First-principles data

Formula & Space group & Method & Result \\
\hline
sodium hydrosulfide & P2$_1$/m & DFT-PBEsol & unit cell volume 99.51 Å³; number of atoms in the cell 6 \\
KMg2F5 & Immm & DFT-PBEsol & unit cell volume (Z = 2) 185.9 Å³; volume per atom 11.62 Å³ \\
cubic calcium metagermanate perovskite & - & rigid-ion Morse (force field) & unit cell volume (5 atoms) 52.59 Å³ \\
CaFe2O4-type BaHo$_2$O$_4$ & - & DFT-r2SCAN & unit cell volume (28 atoms) 428.7 Å³ \\